Computed values

Mn<sub>6</sub>Zn<sub>2</sub>CN (space group P4/mmm, No. 123) / r²SCAN with spin-orbit coupling, self-consistent / MAE per unit volume K in r2SCAN with self-consistent spin-orbit coupling -1.01 MJ/m³ / magnetocrystalline anisotropy energy (MAE) per magnetic atom from self-consistent r²SCAN calculations -0.132 meV